[r2SCAN+rVV10] S3Sb16Se21 (space group P-1): hole effective mass along [1−10] = 0.77 m0, hole effective mass along [110] = 1.2 m0, mh* (⊥ ab plane) = 2.8 m0